ZrTiO4 [P2_12_12, #18] was studied in rigid-ion Morse (force field), where its cell volume V equals 138.3 Å³, its number of atoms in the cell equals 12 and its volume per atom equals 11.52 Å³. WReAl [P4/mmm] was studied in DFT (r2SCAN), where its conventional cell volume (Z = 4) equals 177.8 Å³. HfSi [Cmcm, #63] was studied in rMS-RPBEl, where its cell volume equals 135.2 Å³ and its number of atoms in the cell equals 8. Within SevenNet-0 (machine-learned potential), KLuS2 [R-3m] is found to have a unit cell volume (hexagonal axes) of 302.2 Å³, a number of atoms in the cell of 12 and a volume per atom of 25.18 Å³.